Simulation summary

1. Al2Te5 (space group C2/m): r²SCAN+rVV10 theoretical smallest direct gap including spin–orbit coupling (SOC) 1.38 eV
2. SrAg4Bi (space group F-43m): DFT (r2SCAN) ħω_p 3.85 eV, RMS Fermi velocity 6.49 ×10⁵ m/s, bulk resistivity × electron mean free path 21.9 ×10⁻¹⁶ Ω m²
3. Ge2N2O (space group Cm, monoclinic), Ti atom occupying a Ge lattice site, substitution level 1/12: hybrid DFT (HSE06) unit-cell parameter a 5.813 Å, unit cell dimension b 9.429 Å, lattice parameter c 5.154 Å, mean distance between the dopant and its 4 nearest neighbours 1.866 Å, ΔV_atom/V_atom 1.630 %
4. PtCu4Zn5 (space group P4/mmm, tetragonal): DFT (r2SCAN) C_abs/V of a small sphere in water (400–700 nm) 27 μm²/μm³, C_abs/V of a small sphere in water (700–1350 nm) 1.8 μm²/μm³
5. LiTlHgF6 (space group P-31c, trigonal): DFT (r2SCAN) E_above_hull 48 meV per atom, cohesive energy E_c 3.15 eV/atom, theoretical density 6.99 g/cm3, spin-orbit-corrected formation energy per atom -2.087 eV/atom
6. Sr2CoTaO6 (space group Fm-3m), Ti on Ta's site: r²SCAN with HSE06 band edges (remark: further charges may be stable) unpaired electron number in the q = 0 state 1, unpaired electron number in the q = -1 state 0.00
7. 3C-GaP, vacancy-H pair (V(P)–H(i)): hybrid DFT (HSE06) (remark: v_P–H_i can rearrange into a lower defect) μ_spin(q = +2) 0 Bohr magnetons, μ_spin(q = 0) 0 Bohr magnetons, μ_spin(q = -1) 1 Bohr magnetons
8. Ru5Al2 (space group R-3m, rhombohedral): PBEsol+SOC mean density of states in a window of roughly ±0.2 eV centred on E_F 0.927 states/eV per atom, maximum spin magnetic moment on a single atom 1.043 Bohr magnetons, maximum on-site orbital magnetic moment (absolute value) 0.018 Bohr magnetons
9. Fe3Co4Ge (space group P4/mmm), double counting: fixed, bands: r2scan, kelvin: 600: r²SCAN+DMFT at 600 K with a fixed double counting, paramagnetic energy gap from paramagnetic DMFT 0.0 eV, maximum persistent local magnetic moment along one axis in the paramagnetic state (DMFT) 2.50 Bohr magnetons, largest DMFT instantaneous on-site magnetic moment (z component) 2.74 Bohr magnetons
10. maricite-type AgMnVO4: r²SCAN+U root-mean-square displacement of Ag along one axis at 0 K 0.047 Å, root-mean-square displacement of Mn along one axis at 0 K 0.050 Å, root-mean-square displacement of V along one axis at 0 K 0.039 Å, root-mean-square displacement of O along one axis at 0 K 0.062 Å
11. Cu2Ga2Te3S (space group C2): HSE06 with spin-orbit coupling where it matters, averaged at 300 K, over all directions average hole effective mass (HSE06) 0.53 m0
12. thortveitite-type Mn2P2O7, Bi atom occupying a Mn lattice site, substitution level 1/8: PBEsol+DMFT (remark: not the ground state) largest local d moment surviving at long times in the paramagnet 4.887 Bohr magnetons, largest instantaneous d-shell moment m_inst 4.898 Bohr magnetons
13. Mo3Cr3Ga2 (space group R32): DFT (r2SCAN) spontaneous magnetization 0.075 T, P(E_F) -1 %
14. Ir2ZrSi (space group Pnma, orthorhombic), (0 0 1) facet: DFT (r2SCAN) work function 4.35 eV
15. ThNi2Al3 (space group P6/mmm, hexagonal): DFT (r2SCAN) C11 228 GPa, C12 79.4 GPa, C13 81.1 GPa, C33 250 GPa, C44 96.7 GPa
16. Ta2NiIr (space group P4/mmm, tetragonal): DFT (r2SCAN) position of the reflectivity dip 720 nm, reflectance at the dip 57 %
17. CuGaSnSe4 (space group I-4, tetragonal), hole carriers: r²SCAN + spin-orbit coupling (remark: The undoped crystal's own electrons and holes change the coefficient by 10 μV/K or more up to 10¹⁹ per cm³ at 900 K, and the second set's often at heavier doping and lower temperature too. Those values hang on the gap, and on giving electrons and holes the same relaxation time. r2SCAN usually makes a gap too narrow. HSE06 gives these bands a gap of 1.31 eV) (PF/τ)_max (300 K, abs(S) ≥ 100 μV/K) 14 ×10¹⁰ W/(m K² s)
18. ErYO2(OH)2 (space group Pm, monoclinic): DFT (r2SCAN) 1s-projected electron count per H site in the occupied bands 0.3, centre of gravity of the occupied H 1s states with respect to the top of the valence band -5.87 eV
19. NbRh (space group P4/mmm): DFT (r2SCAN) compression modulus 237 GPa
20. Y8GeP3S4 (space group R-3m, rhombohedral): DFT (r2SCAN) compression modulus 89 GPa
21. CsAuS3 (space group C2/c, monoclinic): r²SCAN+rVV10 average atomic basin volume of cesium from Bader analysis 36.1 Å³, average atomic basin volume of gold from Bader analysis 28.1 Å³, average atomic basin volume of sulfur from Bader analysis 25.5 Å³
22. BaTiO3 (space group Amm2): AM05 reciprocal of the direction-averaged inverse hole effective mass 1.171 m0
23. 1T-PtSe2, n-type conduction: r²SCAN + spin-orbit coupling (remark: The undoped crystal's own electrons and holes change the coefficient by 10 μV/K or more up to 10²⁰ per cm³ at 300 K, up to 10²⁰ at 600 K and up to 10²¹ at 900 K, and the second set's often at heavier doping and lower temperature too. Those values hang on the overlap, and on giving electrons and holes the same relaxation time. r2SCAN can close a real gap. HSE06 gives these bands no gap) (S²σ/τ)_max at T = 300 K 50 ×10¹⁰ W/(m K² s), (S²σ/τ)_max at T = 600 K 120 ×10¹⁰ W/(m K² s), (S²σ/τ)_max at T = 900 K 160 ×10¹⁰ W/(m K² s)
24. CoPt3 (space group Cmmm, orthorhombic): DFT (r2SCAN) (remark: metallic, and in good metals electrons carry most of the heat) Pugh ratio (K/G) 2.48, longitudinal sound velocity 4.53 km s⁻¹, v_t 2.32 km s⁻¹, average acoustic velocity 2.60 km s⁻¹, Θ_D 317 K, theoretical minimum κ_L 0.86 W m-1 K-1
25. Ag3PSe4 (space group I-42m, tetragonal): r²SCAN and r²SCAN+rVV10 n_o 2.981, n (E ∥ c) 2.985
26. MgAg2F8 (space group I422, tetragonal), lattice fixed to that of MgCu2F8: DFT (PBEsol) (remark: doubtful: two programs disagree under PBEsol) theoretical band-gap energy 0.99 eV
27. TiPd6Al (space group P4/mmm, tetragonal): DFT (r2SCAN) 3d-projected electron count per Ti site in the occupied bands 2.7, occupied Ti 3d band center relative to the Fermi level -2.50 eV, 4d-projected electron count per Pd site in the occupied bands 9.3, occupied Pd 4d band center relative to the Fermi level -3.01 eV, 3p-projected electron count per Al site in the occupied bands 1.9, occupied Al 3p band center relative to the Fermi level -4.00 eV
28. olivine-type Ca2GeO4, n-type conduction: HSE06 + spin-orbit coupling (S²σ/τ)_max at T = 300 K 2.8 ×10¹⁰ W/(m K² s), (S²σ/τ)_max at T = 600 K 7.8 ×10¹⁰ W/(m K² s), (S²σ/τ)_max at T = 900 K 14 ×10¹⁰ W/(m K² s)
29. chalcopyrite MgSnAs2 (space group I-42d): DFT (r2SCAN) r2SCAN-BTE κ_l ∥ a at 300 K 13.69 W m-1 K-1, b-axis κ_l at T = 300 K obtained by solving the BTE with the r²SCAN functional 13.69 W m-1 K-1, lattice thermal conductivity along the c axis at 300 K (BTE, r2SCAN) 14.39 W m-1 K-1, cutoff MFP giving half of the total lattice thermal conductivity at 300 K by the BTE with the r2SCAN meta-GGA 289.2 nm, mean κ_lat at 300 K with no phonon–isotope scattering (r2SCAN phonon BTE) 14.21 W m-1 K-1, Γ_4ph/Γ_total of heat-carrying phonons at 300 K (r2SCAN, BTE) 10.2 %
30. Mg5Ag6Sn (space group Cmmm): DFT (r2SCAN) unscreened free-carrier plasma energy ħω_p 6.23 eV, lowest of the three principal unscreened plasma energies 5.57 eV, lowest bulk plasmon energy 8.85 eV, localized surface plasmon resonance quality factor −ε_1/ε_2 at 633 nm 0.65, solar absorptivity of the opaque material 25 %, luminous transmittance of a 10 nm thick film 18 %
31. monoclinic ZrO2 (space group P21/c, monoclinic), Ca-La pair (Ca(Zr)–La(Zr)): hybrid DFT (HSE06) (remark: the host may rearrange around Ca_Zr–La_Zr(0)) μ_spin(q = 0) 1 Bohr magnetons
32. SrPtAuBi2 (space group P21/m): r²SCAN+rVV10 L* value 76, a* coordinate in CIELAB color space -2, b* 4, C* value in CIELAB color space 4